{"compound": "Al1 Br6 Cu1 Ni1", "space_group": "R3, no. 146", "method": "HSE", "calculated lowest direct bandgap [eV]": 3.17, "calculated E_gap with SO coupling [eV]": 2.93}
{"compound": "O1 Zn1", "observed": "C33 = 210.9 GPa (single crystal), C44 = 44.1 GPa (zincite, single crystal, 298 K), C66 = 44.25 GPa (single crystal)", "method": "BLYP", "elastic constant C33 [GPa]": 198, "elastic constant C44 [GPa]": 40.1, "elastic constant C66 [GPa]": 45.0}
{"compound": "Cr1 Fe1 Nb1 Ta1", "space_group": "F4̄3m, no. 216", "method": "r²SCAN", "atomic volume [Å³ per atom]": 14.4}
{"compound": "La1 Se2", "space_group": "P4/nmm, no. 129", "method": "r2SCAN+rVV10", "Fermi-level density of states [per eV per atom]": 0.15}
{"compound": "PdF2", "space_group": "P21/c", "method": "r2SCAN+rVV10 shifted to the HSE06 gap", "long-wavelength index of refraction": 2.02, "high-frequency dielectric constant ε_∞": 4.09, "n(589 nm)": 2.19, "long-wavelength refractive-index anisotropy": 0.307, "birefringence at a wavelength of 589 nm": 0.344, "lowest photon energy with direct absorption coefficient α_dir ≥ 1 μm⁻¹ [eV]": 2.76}
{"compound": "F8 Ni1 Pt2", "space_group": "C2/m, no. 12", "method": "r2SCAN+U", "band gap pressure coefficient [meV/GPa]": 2.0, "calculated band gap volume deformation potential [eV]": -0.11, "calculated direct-gap volume deformation potential a_V [eV]": -0.68, "fractional change in magnetic moment per fractional change in volume": 0.19, "incompressibility K [GPa]": 56.6}
{"compound": "Ge1 Hf1 S1", "space_group": "I4/mmm, no. 139", "method": "r²SCAN", "reflectivity for light of wavelength 450 nm [%]": 47, "reflectivity for light of wavelength 550 nm [%]": 40, "reflectivity for light of wavelength 633 nm [%]": 36, "reflectivity for light of wavelength 650 nm [%]": 38}
{"compound": "ordered Al₀.₅In₀.₅O", "space_group": "I4mm, no. 107", "system": "+1% uniaxial strain along [110]", "method": "r2SCAN+D4", "lowest q = 0 optical phonon frequency ν_opt (minus sign if imaginary) [cm⁻¹]": 206.1, "mean electronic dielectric constant ε_∞": 4.437, "directionally averaged long-wavelength refractive index": 2.106}
{"compound": "Ag2 Al1 B1 S4", "space_group": "I4̄, no. 82", "method": "r²SCAN", "RMS displacement per Cartesian direction of B atoms at 0 K [pm]": 6.0, "RMS displacement per Cartesian direction of B atoms at 300 K [pm]": 9.3, "RMS displacement per Cartesian direction of Al atoms at 0 K [pm]": 5.1, "RMS displacement per Cartesian direction of Al atoms at 300 K [pm]": 9.3, "RMS displacement per Cartesian direction of S atoms at 0 K [pm]": 5.0, "RMS displacement per Cartesian direction of S atoms at 300 K [pm]": 10.0}
{"compound": "Cu2 Hg1 S4 Ti1", "space_group": "I4̄2m, no. 121", "method": "GGA-PBEsol", "remark": "without LO-TO splitting", "maximum zone-center phonon frequency (no LO-TO splitting) [cm⁻¹]": 410}
{"compound": "orthorhombic BaF2", "space_group": "Pnma", "system": "(011) surface, ending in F over F and Ba", "observed": "BaF2 (Fm-3m): surface energy = 0.28 J/m² (single crystal, solid-vapour)", "method": "r²SCAN", "surface energy per unit area [J/m²]": 0.49}
{"compound": "F1 Na5 O16 Si4 Y4", "space_group": "I4̄, no. 82", "method": "r²SCAN", "high-frequency dielectric constant ε_∞": 2.96, "ε_ion": 8.54, "refractive index (RI)": 1.72, "optical birefringence": 0.013, "reflectance R (hν < E_g)": 0.070, "clamped-ion polarisability [Å³ per formula unit]": 34.0}